Simulation summary

HfTi3C2N2 (space group P4mm), (110) surface, 10.9 Å film by SevenNet-l3i5 (machine-learned potential) -> E_surf 1.50 J m-2
Cs2(O2)Br (space group C2/m), (201) surface by r2SCAN+rVV10 (remark: perhaps lowered by a distortion) -> E_surf 0.24 J m-2
monoclinic Ag2GeTeS2(010) surface (space group Cc) by r2SCAN meta-GGA (remark: perhaps lowered by a distortion) -> E_surf 0.22 J m-2
La2Co5Ga2 (space group R-3m), (01-18) surface by r2SCAN meta-GGA -> E_surf 1.27 J m-2
orthorhombic LaCuO3(110) surface (space group Pbcm), d_slab = 7.6 Å by r2SCAN meta-GGA -> E_surf 1.12 J m-2
tetragonal Cu2MgSnTe4(001) surface (space group I-42m) by r2SCAN+rVV10 -> E_surf 0.41 J m-2
monoclinic SrScCuTe3(010) surface (space group P2_1/m), d_slab = 10.5 Å by r2SCAN meta-GGA -> E_surf 0.59 J m-2
monoclinic Ta3Mo(100) surface (space group P2_1/m), d_slab = 10.6 Å by rev-vdW-DF2 (remark: doubtful: it includes the strain energy of another functional's geometry) -> E_surf 3.16 J m-2
HfTiAl2 (space group I4/mmm), (001) surface by r2SCAN meta-GGA -> E_surf 2.15 J m-2
B2 LaZn(210) surface by r2SCAN meta-GGA (remark: perhaps lowered by a distortion) -> E_surf 1.02 J m-2
tetragonal RhPd2(103) surface (space group I4/mmm) by RPBE -> E_surf 1.27 J m-2
orthorhombic RhSb(101) surface (space group Pnma), Sb-terminated, with Rh2Sb beneath by r2SCAN meta-GGA -> E_surf 0.97 J m-2
triclinic BaCa2Ge3O9(01-1) surface (space group P-1), terminated by 2 O, with CaO beneath by r2SCAN meta-GGA -> E_surf 0.69 J m-2
MoRe2Al (space group Fm-3m), (100) surface by r2SCAN meta-GGA -> E_surf 3.05 J m-2
orthorhombic NdNb2O6F(110) surface (space group Imma) by r2SCAN meta-GGA -> E_surf 0.78 J m-2
Tc2Os3C (space group P-3m1), (10-11) surface by r2SCAN meta-GGA -> E_surf 3.60 J m-2
monoclinic Sn3Se4(100) surface (space group C2/m), terminated by a half layer of Sn, with 2 Se beneath by r2SCAN+rVV10 -> E_surf 0.29 J m-2
monoclinic zinc diselenite(110) surface (space group C2/c), Se-terminated, with O beneath by r2SCAN meta-GGA -> E_surf 0.28 J m-2
FeB-type HfSi (space group Pnma), (001) surface by r2SCAN meta-GGA -> E_surf 1.99 J m-2
In3Ga2AsSb4 (space group Cm), (010) surface, 4.4 Å film by HSE06 hybrid DFT (remark: doubtful: it includes the strain energy of another functional's geometry) -> E_surf 0.37 J m-2
heazlewoodite (trinickel disulphide), (10-11)-oriented surface, NiS-terminated, with Ni beneath by r2SCAN meta-GGA -> E_surf 0.82 J m-2
tetragonal CdIn2SnAs4(101) surface (space group I-42m), terminated by a half layer of Cd, with As beneath by r2SCAN+rVV10 -> E_surf 0.84 J m-2
rhombohedral MnNi3(0001) surface (space group R-3m), d_slab = 16.2 Å by MEAM (force field) -> E_surf 1.54 J m-2
Sc2SbS (space group Pnma), (001) surface, 13.1 Å film by PET-MAD-S 1.6 (machine-learned potential) -> E_surf 1.44 J m-2
rhombohedral Li2Cu3Zn(02-21) surface (space group R-3m) by r2SCAN meta-GGA -> E_surf 1.21 J m-2
FeCo5Ni2 (space group I4/mmm), (100) surface, 8.7 Å film by EAM (force field) -> E_surf 1.98 J m-2
CsHg8 (space group I4/mmm), (310) surface by r2SCAN meta-GGA (remark: perhaps lowered by a distortion) -> E_surf 0.15 J m-2
rhombohedral Sc4RhInGa2(11-20) surface (space group R-3m), d_slab = 11.8 Å by HSE06 hybrid DFT (remark: doubtful: it includes the strain energy of another functional's geometry) -> E_surf 1.08 J m-2
orthorhombic strontium cerium oxide(100) surface (space group Pnma) by r2SCAN meta-GGA -> E_surf 0.96 J m-2
tetragonal RhAg3Zn4(110) surface (space group P4/mmm), d_slab = 6.5 Å by PET-MAD-S 1.6 (machine-learned potential) -> E_surf 1.19 J m-2
monoclinic Al2Ge2O7(111) surface (space group C2/c) by r2SCAN meta-GGA -> E_surf 1.45 J m-2
rhombohedral KNaSn2Cl6(11-20) surface (space group R3) by r2SCAN+rVV10 -> E_surf 0.20 J m-2